[r2SCAN+rVV10] Ca2ThI6 (P3m1): first-step mass loss due to I release = 23.6 %